Calculated properties

We ran r2SCAN+U on KFe(NO3)(PO4) (P-1) and found that its distance to the next valence band of its spin is 0.00 eV.
We ran r²SCAN on the sodium cerium samarium sulfide Na3CeSm2S6 (C2/m) and found that its distance to the next valence band of its spin is 1.97 eV and its distance to the valence top of the other spin is 1.96 eV.
When the sodium manganese selenide Na2Mn2Se3 (C2/c) is calculated with r²SCAN, the distance to the next valence band of its spin is 0.00 eV.
When MnH2I4 (P-1) is calculated with r2SCAN+U+rVV10, the distance to the next valence band of its spin is 0.31 eV.
We ran r²SCAN on AgTa2O6 (C2/m) and found that its distance to the next valence band of its spin is 0.20 eV.
When the strontium lanthanum molybdenum oxide Sr2LaMoO6 (P21/c) is calculated with r2SCAN+U, the distance to the next valence band of its spin is 0.00 eV.
We ran r2SCAN+U on the zinc nickel tungsten oxide ZnNi2WO6 (R3) and found that its distance to the next valence band of its spin is 0.00 eV.
When K2Be2AmF8 (R-3m) is calculated with r²SCAN, the distance to the next valence band of its spin is 0.00 eV.
We ran r2SCAN+rVV10 on KBa3NpS6 (R-3c) and found that its distance to the next valence band of its spin is 0.27 eV.
When SrMnSi2O6 (C2/c) is calculated with r2SCAN+U, the distance to the next valence band of its spin is 0.02 eV.
When olivine MgMnGeO4 is calculated with r2SCAN+U, the distance to the next valence band of its spin is 0.00 eV.
When NiInTeO6 (P42nm) is calculated with r2SCAN+U, the distance to the next valence band of its spin is 0.05 eV.
When the barium calcium vanadium fluoride BaCaVF7 (P21/c) is calculated with r2SCAN+U, the distance to the next valence band of its spin is 0.00 eV and the distance to the valence top of the other spin is 2.79 eV.
When MnP2O7 (P-1) is calculated with r2SCAN+U, the distance to the next valence band of its spin is 0.03 eV.
When the sodium manganese tantalum selenide Na3Mn2TaSe6 (C2/m) is calculated with r²SCAN, the distance to the next valence band of its spin is 0.38 eV.
When RbMgMnTe3 (P21/m) is calculated with r2SCAN+rVV10, the distance to the next valence band of its spin is 0.07 eV.
When the magnesium nickel cobalt oxide Mg30NiCoO32 (P4/mmm) is calculated with r2SCAN+U, the distance to the next valence band of its spin is 0.00 eV and the distance to the valence top of the other spin is 0.07 eV.
When MnS (Amm2) is calculated with r²SCAN, the distance to the next valence band of its spin is 0.36 eV.
We ran r²SCAN on the potassium strontium technetium oxide K3Sr2TcO6 (C2/m) and found that its distance to the next valence band of its spin is 0.00 eV.
We ran r2SCAN+U on the lithium niobium vanadium oxide Li3Nb2VO6 (C2/m) and found that its distance to the next valence band of its spin is 0.01 eV.
When the lead aluminum osmium oxide PbAlOsO6 (P312) is calculated with r²SCAN, the distance to the next valence band of its spin is 0.45 eV.
We ran r²SCAN on the barium silver tungsten oxide Ba2AgWO6 (C2/m) and found that its distance to the next valence band of its spin is 0.13 eV.
When Cs2TcI4Br2 (C2/m) is calculated with r2SCAN+rVV10, the distance to the next valence band of its spin is 0.15 eV.
We ran r2SCAN+rVV10 on TlNpH2Br8 (P-1) and found that its distance to the next valence band of its spin is 0.12 eV.